At the DFT-HSE06 level, CdMn2Cl6 in C2/m shows a maximum magnitude of the atomic-sphere moment μ(Mn) of 4.51 μB.
At the DFT-r2SCAN level, Sc4InSnC2 in P-6m2 shows a reflectance dip wavelength of 400 nm and a R_min at the reflectivity dip of 37 %.
According to DFT-HSE06, interstitial Ru (Ru_i) in O0.6667Hf0.3333 glass (remark: this method missed its lab check; a learned potential made the glass) has a standard deviation of the site distribution of vertical levels for the +4 to +3 transition, referenced to the valence band top of 0.36 eV, a standard deviation of the site distribution of vertical levels for the +3 to +4 transition, referenced to the valence band top of 0.25 eV, a standard deviation of the site distribution of vertical levels for the +3 to +2 transition, referenced to the valence band top of 0.22 eV, a standard deviation of the site distribution of vertical levels for the +2 to +3 transition, referenced to the valence band top of 0.32 eV, a standard deviation of the site distribution of vertical levels for the +2 to +1 transition, referenced to the valence band top of 0.71 eV and a standard deviation of the site distribution of vertical levels for the +1 to +2 transition, referenced to the valence band top of 0.19 eV.
According to evGW@r²SCAN, Sr2BaPbTe4 in P2/m has a calculated band gap E_g of 2.88 eV.
At the r²SCAN+U+rVV10 level, FrNiI3 in P63/mmc shows an effective mass of electrons of 4.50 m0.
At the r²SCAN with HSE06 band edges level, N on Ga's site in ScGa3N4 in Cm (site 2a at 0.5 0 0.49, in the growth that favours it most) (remark: further charges may be stable) shows an energy of formation for net charge +2 with the electron chemical potential at the VBM of 4.26 eV, an energy of formation for net charge +1 with the electron chemical potential at the VBM of 5.59 eV, an energy of formation for net charge 0 with the electron chemical potential at the VBM of 7.07 eV, an energy of formation for net charge -1 with the electron chemical potential at the VBM of 9.47 eV and an energy of formation for net charge -2 with the electron chemical potential at the VBM of 12.95 eV.
At the DFT-r2SCAN level, monoclinic ZnI2O6 in P21, No. 4 shows a Fröhlich coupling constant α for electrons of 2.56, an electron polaron stabilization energy of 141 meV, a hole Fröhlich coupling constant of 4.55, a h⁺ polaron binding energy of 261 meV and an average LO phonon energy of 53 meV.
According to r²SCAN+rVV10, monoclinic SnTl2GeBr6 in P21/c, No. 14 has a shortest Ge–Br bond length of 2.78 angstrom, a shortest Sn–Br bond length of 2.93 angstrom and a shortest Tl–Br bond length of 3.29 angstrom.
At the r²SCAN+U level, monoclinic V3NbO8 in Cm, No. 8 shows an elastic constant C44 of 50.6 GPa, an elastic constant C55 of 47.3 GPa, an elastic constant C66 of 39.1 GPa, an elastic constant C15 of -1.3 GPa, an elastic constant C25 of -3.8 GPa and an elastic constant C35 of 5.0 GPa.
At the DFT-r2SCAN level, tetragonal Ga2MgSc2 in P4/mbm, No. 127 shows a Ga–Ga nearest-neighbor distance of 2.51 angstrom, a shortest Sc–Ga bond length of 2.82 angstrom and a shortest Mg–Ga bond length of 2.84 angstrom.
At the r²SCAN + SOC level, conduction electrons in Sc2MgSe4 spinel shows a maximum power factor divided by relaxation time at 300 K with a Seebeck coefficient magnitude of at least 100 μV/K of 2.8 ×10¹⁰ W/(m K² s) and a maximum power factor divided by relaxation time at 600 K with a Seebeck coefficient magnitude of at least 100 μV/K of 25 ×10¹⁰ W/(m K² s).
According to DFT-r2SCAN, hexagonal GaZnGd in P63/mmc, No. 194 has a cell volume per atom of 20.4 Å³ per atom.
At the r²SCAN+rVV10 level, C2/m Ni3Sn4(100) on Fm-3m MgS(100) shows a minimum atom–atom distance between film and substrate of 2.22 angstrom.
At the r²SCAN + SOC level, hole transport in trigonal Bi4PbTe7 in P-3m1, No. 164 (remark: The undoped crystal's own electrons and holes change the coefficient by 10 μV/K or more up to 10¹⁹ per cm³ at 300 K, up to 10²⁰ at 600 K and up to 10²⁰ at 900 K, and the second set's often at heavier doping and lower temperature too. Those values hang on the gap, and on giving electrons and holes the same relaxation time. r2SCAN usually makes a gap too narrow. HSE06 gives these bands a gap of 0.07 eV) shows a thermopower S with 1e+19 carriers/cm³ at 600 K of 77 μV/K and a thermopower S with 1e+20 carriers/cm³ at 600 K of 162 μV/K.
At the r²SCAN+rVV10 level, monoclinic CrMn2Se6 in C2/m, No. 12 (T = 600 K) shows a median group velocity of heat-carrying phonons along the direction of lowest thermal conductivity of 1.3 km/s and a τ_median of heat carriers along the axis of smallest κ of 17 ps.
According to DFT-r2SCAN, monoclinic La2PN in P2/c, No. 13 (T = 300 K) has a cubic force at classical thermal amplitudes (% of harmonic) of 16, a percentage of the inverse lifetime of heat-carrying phonons due to four-phonon collisions of 3 and a 100 × κ_C/(κ_P + κ_C) of 6.
According to DFT-r2SCAN, cubic Y4GeAs3 in Pm-3m, No. 221 has a bulk modulus of 79 GPa.
At the HSE06+D3 level, orthorhombic YTeBr in Pmmn, No. 59 (+2% isotropic strain within the (001) plane) shows a d_max from Y to its first coordination shell of 3.105 angstrom and an out-of-plane strain normal to (001) of -1.052 %.
At the r²SCAN+U level, triclinic V2MnTeO7 in P-1, No. 2 (T = 600 K) shows a lattice thermal conductivity along the a axis within a single 100 nm grain of 2.6 W/(m·K), a κ_L along b in a single 100 nm grain of 2.3 W/(m·K) and a lattice contribution to the thermal conductivity along c within one grain of size 100 nm of 1.6 W/(m·K).
According to DFT-r2SCAN, Y2IrAs in Amm2 has an unscreened plasma energy of the conduction electrons of 2.29 eV, a minimum unscreened plasma energy over polarizations of 0.97 eV, a lowest-energy plasmon of 14.80 eV, a solar absorptance at zero transmittance of 50 %, a VLT (10 nm film) of 21 % and a spectral width of the hyperbolic regime of 0.00 eV.
According to DFT-r2SCAN, tetragonal UAsSe in P4/nmm, No. 129 has a U 6d partial density of states at the Fermi level per eV per U atom of 0.11, a U 5f partial density of states at the Fermi level per eV per U atom of 1.23, an As 4s partial density of states at the Fermi level per eV per As atom of 0.025, an As 4p partial density of states at the Fermi level per eV per As atom of 0.21 and a Se 4p partial density of states at the Fermi level per eV per Se atom of 0.050.
At the r²SCAN+U level, orthorhombic IrCuBi2O8 in Cmmm, No. 65 shows a total DOS at the Fermi energy calculated with SOC of 0.19 per eV per atom.
At the GAM level, La4ZrPb3O4 in I4mm shows a cell volume per atom of 25.5 Å³ per atom.
At the r²SCAN+rVV10 level, monoclinic C4H10N4O6 in P21/c, No. 14 shows an elastic constant C46 of 2.6 GPa.